First-principles data

Sc2V3O8 [P-1]
functional: HSE06
high-frequency relative permittivity: 6.78
refractive index n: 2.60
Δn: 1.190
reflectance in the transparent region below the gap: 0.198
α_el: 22.3 Å³ per formula unit

Ba3Ge2Sb2 [Immm]
functional: r²SCAN+rVV10
density of states at the Fermi energy including spin-orbit interaction: 0.44 per eV per atom

K2PuS3 [C2/m]
functional: r²SCAN+rVV10
distance to the convex hull: 0.0 meV per atom
crystal binding energy relative to isolated atoms: 4.20 eV atom⁻¹
volumetric mass density: 4.27 g/cc
formation energy per atom including spin-orbit coupling: -1.746 eV atom⁻¹

gadolinium titanium oxysulfide [I4/mmm]
functional: r2SCAN
size of the Ti NMR quadrupolar coupling C_Q: 16.5 MHz
highest Ti NQR frequency: 3.53 MHz
principal component of the electric field gradient at the sulfur site: 0.97 ×10²¹ V/m²
EFG asymmetry parameter η at the S site: 0.01
size of the S NMR quadrupolar coupling C_Q: 1.64 MHz
highest S NQR frequency: 0.818 MHz

La3SbN2 [C2/m]
functional: HSE06
calculated band gap: 0.00 eV

Ca2GeS3 [P-3m1]
functional: r²SCAN+rVV10
mean surface energy of the equilibrium morphology: 0.43 J m-2
fraction of the Wulff shape covered by the predominant {hkl} family: 47 %
degree of flatness of the equilibrium particle shape: 1.77
elongation of the Wulff shape: 1
equilibrium morphology sphericity: 0.83
E_f of a 5 nm nanoparticle: -1.584 eV atom⁻¹

Tb2ReB6 [Pbam]
functional: r2SCAN
CIE L*: 71
CIELAB a* (+ red, − green): -1
b* coordinate in CIELAB colour space: 0.00
C* (CIELAB color): 1

ScZr4Zn [P4/mmm]
functional: r2SCAN
average Bader volume per Sc atom: 15.7 Å3
average Bader volume per Zr atom: 23.6 Å3
average Bader volume per Zn atom: 21.1 Å3

RhSb2O6 [P42/mnm]
functional: r2SCAN
unscreened plasma frequency: 2.61 eV
rms band velocity at the Fermi level: 3.77 ×10⁵ m/s
ρλ: 28.5 ×10⁻¹⁶ Ω m²
minimum plasma energy ħω_p: 1.72 eV
maximum plasma energy ħω_p: 2.96 eV
resistivity scaling figure of merit ρλ for the best axis: 22.6 ×10⁻¹⁶ Ω m²

F-43m ZnSe(110) on P-4m2 AlInP2(112) [zincblende (110)], fit 2
functional: r²SCAN+rVV10 with dielectric-dependent hybrid r²SCAN band edges
remark: not checked against measurements
barrier height for holes going from ZnSe to AlInP2: -0.43 eV
barrier height for electrons going from AlInP2 to ZnSe: -0.06 eV

Al2GeTe [I-42d], at 300 K
functional: r²SCAN+rVV10
median mean free path Λ of thermal energy carriers: 380 nm
median phonon group velocity (heat-carrying modes): 2.5 km s⁻¹
median relaxation time of heat-carrying phonons: 140 ps

MgRuP [P4/nmm]
functional: r2SCAN
principal component of the electric field gradient at the magnesium site: -1.78 ×10²¹ V/m²
EFG asymmetry parameter η at the Mg site: 0.00
size of the Mg NMR quadrupolar coupling C_Q: 8.58 MHz
highest Mg NQR frequency: 2.57 MHz
principal component of the electric field gradient at the ruthenium site: 2.13 ×10²¹ V/m²
EFG asymmetry parameter η at the Ru site: 0.00

BaNbO3 [Cmmm], on the lattice of SrNbO3
functional: HISS
DOS near E_F (about ±0.4 eV): 0.202 states/eV per atom

lithium lanthanum tungstate [P-1]
functional: HSE06
calculated smallest direct gap: 5.26 eV
volumetric mass density: 6.60 g/cc
signed distance to the hull of all other phases (positive above): 1 meV per atom

CaMnC [P4/nmm]
functional: r²SCAN+rVV10
hyperbolic window width: 0.00 eV
average interband dielectric loss factor ε″ over the 800–2500 nm band: 28

Ba2Cu2CoAmO7 [Pmm2]
functional: r²SCAN+U
shortest Co–O distance: 1.83 Å
shortest Cu–O distance: 1.94 Å
shortest Am–O distance: 2.40 Å
shortest Ba–O distance: 2.77 Å